DFT (r2SCAN) predicts that WMo2MnB4 (Amm2) has an ε2 at 3 eV excluding the intraband (Drude) term of 15 and an ε2 at 5 eV excluding the intraband (Drude) term of 13.
DFT (r2SCAN) predicts that V2Fe2Au (P4/mbm) has an ε2 at 0.5 eV excluding the intraband (Drude) term of 81, an ε2 at 0.75 eV excluding the intraband (Drude) term of 65, an ε2 at 1 eV excluding the intraband (Drude) term of 53, an ε2 at 1.25 eV excluding the intraband (Drude) term of 42, an ε2 at 1.5 eV excluding the intraband (Drude) term of 31 and an ε2 at 2 eV excluding the intraband (Drude) term of 25.
DFT (r2SCAN) predicts that PdAuAl (Cmcm) has an ε2 at 3 eV excluding the intraband (Drude) term of 8.0 and an ε2 at 5 eV excluding the intraband (Drude) term of 5.5.
DFT (r2SCAN) predicts that ScZrRuAl (P4mm) has an ε2 at 3 eV excluding the intraband (Drude) term of 19 and an ε2 at 5 eV excluding the intraband (Drude) term of 9.4.
DFT (r2SCAN) gives Nb3MnGa2C2 (P3m1) an ε2 at 3 eV excluding the intraband (Drude) term of 19 and an ε2 at 5 eV excluding the intraband (Drude) term of 14.
DFT (r2SCAN) gives HfNb2C2 (Immm) an ε2 at 0.5 eV excluding the intraband (Drude) term of 43, an ε2 at 0.75 eV excluding the intraband (Drude) term of 24, an ε2 at 1 eV excluding the intraband (Drude) term of 23, an ε2 at 1.25 eV excluding the intraband (Drude) term of 20, an ε2 at 1.5 eV excluding the intraband (Drude) term of 18 and an ε2 at 2 eV excluding the intraband (Drude) term of 17.
DFT (r2SCAN) predicts that RhBiP (P21/c) has an ε2 at 3 eV excluding the intraband (Drude) term of 26 and an ε2 at 5 eV excluding the intraband (Drude) term of 10.
DFT (r2SCAN) gives YZr5Zn6 (Immm) an ε2 at 0.5 eV excluding the intraband (Drude) term of 30, an ε2 at 0.75 eV excluding the intraband (Drude) term of 35, an ε2 at 1 eV excluding the intraband (Drude) term of 29, an ε2 at 1.25 eV excluding the intraband (Drude) term of 25, an ε2 at 1.5 eV excluding the intraband (Drude) term of 26 and an ε2 at 2 eV excluding the intraband (Drude) term of 26.
r2SCAN+rVV10 gives Nb2IrTe6 (C2/m) an ε2 at 0.5 eV excluding the intraband (Drude) term of 47, an ε2 at 0.75 eV excluding the intraband (Drude) term of 30, an ε2 at 1 eV excluding the intraband (Drude) term of 21, an ε2 at 1.25 eV excluding the intraband (Drude) term of 16, an ε2 at 1.5 eV excluding the intraband (Drude) term of 11 and an ε2 at 2 eV excluding the intraband (Drude) term of 7.9.
DFT (r2SCAN) predicts that Ca3Ag2Zn4 (C2/m) has an ε2 at 0.5 eV excluding the intraband (Drude) term of 97, an ε2 at 0.75 eV excluding the intraband (Drude) term of 58, an ε2 at 1 eV excluding the intraband (Drude) term of 31, an ε2 at 1.25 eV excluding the intraband (Drude) term of 18, an ε2 at 1.5 eV excluding the intraband (Drude) term of 14 and an ε2 at 2 eV excluding the intraband (Drude) term of 10.
DFT (r2SCAN) gives PdAu2Zn6 (Immm) an ε2 at 3 eV excluding the intraband (Drude) term of 6.5 and an ε2 at 5 eV excluding the intraband (Drude) term of 4.8.
DFT (r2SCAN) gives Y4Rh7As6 (Im-3m) an ε2 at 3 eV excluding the intraband (Drude) term of 12 and an ε2 at 5 eV excluding the intraband (Drude) term of 11.